Formula & Space group & Method & Volume of the conventional unit cell (Z = 2) [Å³] \\
\hline
Ta2W6NbMo & Amm2 & DFT-PBEsol & 322.3 \\